Simulation summary

In$_3$AlAs$_4$ (Cm, No. 8) by PET-MAD-S 1.6 (machine-learned potential) → cell volume 430.7 Å³, number of atoms in the cell 16
TmBi$_2$O$_4$Cl (P4/mmm, No. 123) by PBEsol → unit cell volume (Z = 1) 129.3 Å³, volume per atom 16.16 Å³
CaPdSn2 (Cmcm) by r2SCAN → unit cell volume 371.8 Å³, number of formula units Z 4, volume per atom 23.24 Å³
Y$_8$Sb$_3$PTe$_4$ (R-3m, No. 166) by r²SCAN+rVV10 → unit cell volume (hexagonal axes) 1366 Å³, number of atoms in the cell 48
MgScSi$_2$ (P4/mmm, No. 123) by r²SCAN+D3(BJ)-ATM → conventional cell volume 66.96 Å³, number of formula units Z 1
Hf$_2$ZrGeO$_8$ (I-4, No. 82) by PET-OMAD-S (machine-learned potential) → cell volume V (24 atoms) 256.9 Å³
SrNiPdSi (P-6m2, No. 187) by PBEsol → volume of the unit cell (Z = 2) 155.4 Å³
Co$_4$PtNi (P-6m2, No. 187) by LDA → unit cell volume 66.67 Å³, number of formula units Z 1, volume per atom 11.11 Å³
pyrite-type SnO2 (Pa-3) by LDA → unit-cell volume (Z = 4) 129.0 Å³, volume per atom 10.75 Å³
NbSi (Cmcm, No. 63) by PBEsol → unit-cell volume (Z = 4) 120.9 Å³
pyrochlore Ca$_2$Sb$_2$O$_7$ by r2SCAN → volume of the unit cell 1109 Å³, number of formula units Z 8, volume per atom 12.60 Å³
CaPb$_2$S$_3$ (P-3m1, No. 164) by r2SCAN → cell volume 153.6 Å³, number of formula units Z 1
Pt$_9$B (R3m, No. 160) by r2SCAN → conventional cell volume (hexagonal axes) 435.3 Å³, number of formula units Z 3
LaPd$_2$Ge$_2$ (P4/nmm, No. 129) by r2SCAN → cell volume V (Z = 2) 194.8 Å³
TiNbCoAl$_5$ (P4/mmm, No. 123) by PBE → cell volume (8 atoms) 121.8 Å³
CsCrF$_4$ (Cmcm, No. 63) by r²SCAN+U → conventional cell volume (24 atoms) 456.7 Å³, volume per atom 19.03 Å³
PdAuAg6 (P4/mmm) by r2SCAN → cell volume 135.8 Å³, number of atoms in the cell 8
Li$_2$Ba$_2$ZrSe$_5$ (C2/m, No. 12) by r2SCAN → volume of the unit cell (Z = 2) 531.7 Å³
MgY$_2$Zn (P4/mmm, No. 123) by r2SCAN → cell volume V (4 atoms) 100.6 Å³, volume per atom 25.16 Å³
HfAl$_2$Ge (I4/mmm, No. 139) by r2SCAN → conventional cell volume 135.1 Å³, number of atoms in the cell 8
La$_8$Ge$_5$Si (I-4, No. 82) by r2SCAN → volume of the conventional unit cell 827.4 Å³, number of atoms in the cell 28
Sn$_4$S$_3$Se (C2/m, No. 12) by PBEsol → unit cell volume (16 atoms) 388.5 Å³, volume per atom 24.28 Å³
Rb$_2$PdC$_2$ (P-3m1, No. 164) by LDA → volume of the conventional unit cell 121.6 Å³, number of formula units Z 1, volume per atom 24.32 Å³
CaCu$_3$Ga$_2$Sb$_2$O$_{12}$ (Pn-3, No. 201) by r2SCAN → conventional cell volume (40 atoms) 414.8 Å³